Simulation summary

- hexagonal Hf<sub>3</sub>Ru<sub>3</sub>Ge<sub>2</sub>Si in P-62m, no. 189: r²SCAN interband imaginary permittivity ε″ at 0.5 eV 14, interband imaginary permittivity ε″ at 0.75 eV 22, interband imaginary permittivity ε″ at 1 eV 16, interband imaginary permittivity ε″ at 1.25 eV 17, interband imaginary permittivity ε″ at 1.5 eV 15, interband imaginary permittivity ε″ at 2 eV 22
- monoclinic Ca<sub>2</sub>TaNbN<sub>4</sub> in P2/m, no. 10: r²SCAN interband imaginary permittivity ε″ at 0.5 eV 5.6, interband imaginary permittivity ε″ at 0.75 eV 3.7, interband imaginary permittivity ε″ at 1 eV 2.7, interband imaginary permittivity ε″ at 1.25 eV 1.7, interband imaginary permittivity ε″ at 1.5 eV 1.7, interband imaginary permittivity ε″ at 2 eV 1.4
- orthorhombic SrCaMg<sub>4</sub>Pt<sub>2</sub> in Amm2, no. 38: r²SCAN interband imaginary permittivity ε″ at 3 eV 6.5, interband imaginary permittivity ε″ at 5 eV 2.9
- tetragonal YRuRhGa<sub>2</sub> in I-4m2, no. 119: r²SCAN interband imaginary permittivity ε″ at 0.5 eV 92, interband imaginary permittivity ε″ at 0.75 eV 65, interband imaginary permittivity ε″ at 1 eV 33, interband imaginary permittivity ε″ at 1.25 eV 27, interband imaginary permittivity ε″ at 1.5 eV 22, interband imaginary permittivity ε″ at 2 eV 19
- tetragonal FeCo2AuN in P4/mmm: r²SCAN interband imaginary permittivity ε″ at 0.5 eV 39, interband imaginary permittivity ε″ at 0.75 eV 37, interband imaginary permittivity ε″ at 1 eV 28, interband imaginary permittivity ε″ at 1.25 eV 22, interband imaginary permittivity ε″ at 1.5 eV 19, interband imaginary permittivity ε″ at 2 eV 19
- orthorhombic La<sub>3</sub>Ag<sub>2</sub>Al<sub>9</sub> in Immm, no. 71: r²SCAN interband imaginary permittivity ε″ at 0.5 eV 62, interband imaginary permittivity ε″ at 0.75 eV 40, interband imaginary permittivity ε″ at 1 eV 39, interband imaginary permittivity ε″ at 1.25 eV 34, interband imaginary permittivity ε″ at 1.5 eV 31, interband imaginary permittivity ε″ at 2 eV 28
- tetragonal Zr<sub>4</sub>CuZn in P4/mcc, no. 124: r²SCAN interband imaginary permittivity ε″ at 3 eV 14, interband imaginary permittivity ε″ at 5 eV 7.5
- tetragonal HfRuPt<sub>2</sub> in P4/mmm, no. 123: r²SCAN interband imaginary permittivity ε″ at 0.5 eV 37, interband imaginary permittivity ε″ at 0.75 eV 39, interband imaginary permittivity ε″ at 1 eV 33, interband imaginary permittivity ε″ at 1.25 eV 33, interband imaginary permittivity ε″ at 1.5 eV 27, interband imaginary permittivity ε″ at 2 eV 18
- RhPdZn6 in Fmmm: r²SCAN interband imaginary permittivity ε″ at 3 eV 11, interband imaginary permittivity ε″ at 5 eV 8.1
- tetragonal ThCu<sub>4</sub>Al<sub>8</sub> in I4/mmm, no. 139: r²SCAN interband imaginary permittivity ε″ at 3 eV 17, interband imaginary permittivity ε″ at 5 eV 7.5
- Rh7In3 in C2/m: r²SCAN interband imaginary permittivity ε″ at 0.5 eV 100, interband imaginary permittivity ε″ at 0.75 eV 77, interband imaginary permittivity ε″ at 1 eV 62, interband imaginary permittivity ε″ at 1.25 eV 56, interband imaginary permittivity ε″ at 1.5 eV 43, interband imaginary permittivity ε″ at 2 eV 23
- rhombohedral BaCa<sub>2</sub>Ag<sub>9</sub> in R-3m, no. 166: r²SCAN interband imaginary permittivity ε″ at 3 eV 2.3, interband imaginary permittivity ε″ at 5 eV 4.5
- Ca2Pd3Cu in R-3m: r²SCAN interband imaginary permittivity ε″ at 3 eV 10, interband imaginary permittivity ε″ at 5 eV 5.1
- cubic V<sub>6</sub>MoAl in Pm-3, no. 200: r²SCAN interband imaginary permittivity ε″ at 0.5 eV 143, interband imaginary permittivity ε″ at 0.75 eV 102, interband imaginary permittivity ε″ at 1 eV 78, interband imaginary permittivity ε″ at 1.25 eV 56, interband imaginary permittivity ε″ at 1.5 eV 43, interband imaginary permittivity ε″ at 2 eV 27
- orthorhombic Ba<sub>2</sub>Zn<sub>5</sub>Si in Cmcm, no. 63: r²SCAN interband imaginary permittivity ε″ at 3 eV 12, interband imaginary permittivity ε″ at 5 eV 5.1
- YHfNi2Al4 in Amm2: r²SCAN interband imaginary permittivity ε″ at 3 eV 12, interband imaginary permittivity ε″ at 5 eV 10
- orthorhombic BaRhAs<sub>2</sub> in Cmcm, no. 63: r²SCAN interband imaginary permittivity ε″ at 0.5 eV 47, interband imaginary permittivity ε″ at 0.75 eV 33, interband imaginary permittivity ε″ at 1 eV 20, interband imaginary permittivity ε″ at 1.25 eV 17, interband imaginary permittivity ε″ at 1.5 eV 14, interband imaginary permittivity ε″ at 2 eV 15
- cubic MgPdAgIn in F-43m, no. 216: r²SCAN interband imaginary permittivity ε″ at 3 eV 13, interband imaginary permittivity ε″ at 5 eV 3.6
- monoclinic BaAu<sub>2</sub>SnBi in P2<sub>1</sub>/m, no. 11: r2SCAN+rVV10 interband imaginary permittivity ε″ at 3 eV 11, interband imaginary permittivity ε″ at 5 eV 7.3
- Ba2InAl4Ge3 in P-4m2: r²SCAN interband imaginary permittivity ε″ at 0.5 eV 46, interband imaginary permittivity ε″ at 0.75 eV 32, interband imaginary permittivity ε″ at 1 eV 27, interband imaginary permittivity ε″ at 1.25 eV 22, interband imaginary permittivity ε″ at 1.5 eV 19, interband imaginary permittivity ε″ at 2 eV 22
- NiPd3Al4 in P4/mmm: r²SCAN interband imaginary permittivity ε″ at 0.5 eV 27, interband imaginary permittivity ε″ at 0.75 eV 6.8, interband imaginary permittivity ε″ at 1 eV 3.2, interband imaginary permittivity ε″ at 1.25 eV 2.0, interband imaginary permittivity ε″ at 1.5 eV 1.5, interband imaginary permittivity ε″ at 2 eV 3.2
- HfPd7Ge2 in I4/mmm: r²SCAN interband imaginary permittivity ε″ at 3 eV 14, interband imaginary permittivity ε″ at 5 eV 7.2
- tetragonal Cu<sub>2</sub>Au<sub>6</sub>Al in P4<sub>2</sub>/mnm, no. 136: r²SCAN interband imaginary permittivity ε″ at 0.5 eV 97, interband imaginary permittivity ε″ at 0.75 eV 50, interband imaginary permittivity ε″ at 1 eV 30, interband imaginary permittivity ε″ at 1.25 eV 15, interband imaginary permittivity ε″ at 1.5 eV 9.3, interband imaginary permittivity ε″ at 2 eV 5.4
- tetragonal TiNi<sub>6</sub>Pd in P4/mmm, no. 123: r²SCAN interband imaginary permittivity ε″ at 3 eV 16, interband imaginary permittivity ε″ at 5 eV 7.3